Calculated properties

At the r²SCAN level, GeNaNpO5 (C2/c) shows a Np-site μ_spin magnitude (incl. SOC) of 1.69 μ_B.
At the r²SCAN+U level, BiCu2F8Li (I422) shows a Cu-site μ_spin magnitude (incl. SOC) of 0.79 μ_B.
According to r²SCAN, BiMg14Zr (Amm2) has a Zr-site μ_spin magnitude (incl. SOC) of 0.51 μ_B.
According to r²SCAN, Pu2Rh3Si (R-3m) has a Pu-site μ_spin magnitude (incl. SOC) of 4.22 μ_B.
At the r²SCAN level, Cu2PtRh (R-3m) shows a Rh-site μ_spin magnitude (incl. SOC) of 0.40 μ_B and a net spin moment with SOC of 0.52 μB per formula unit.
At the r²SCAN+U level, CoAm2(SO4)2(TeO3)2 (P-1) shows a Co-site μ_spin magnitude (incl. SOC) of 2.61 μ_B, an Am-site μ_spin magnitude (incl. SOC) of 5.28 μ_B and a net spin moment with SOC of 8.69 μB per formula unit.
At the r²SCAN level, V4FeIr5 (P4/mmm) shows a V-site μ_spin magnitude (incl. SOC) of 0.81 μ_B and a Fe-site μ_spin magnitude (incl. SOC) of 3.24 μ_B.
According to r²SCAN, GeSeU (I4/mmm) has a U-site μ_spin magnitude (incl. SOC) of 2.03 μ_B.